## K$_{2}$SnB$_{2}$O$_{6}$ [R$\bar{3}$m]
r²SCAN results
net spin moment: 0.00 μB per atom

## Pa$_{2}$CsBr$_{8}$ [P$\bar{1}$]
r2SCAN+rVV10 results
net spin moment: 0.27 μB per atom

## AlBa$_{3}$O$_{5}$ [I4/mcm]
r²SCAN results
net spin moment: 0.11 μB per atom

## Fe3Ni12Rh [P4/mmm]
r²SCAN results
net spin moment: 1.21 μB per atom